DFT results

Calculations on CsCdAs (#12) with r²SCAN yield a mean distance from the Cd site to its 5 nearest neighbours of 2.791 Å.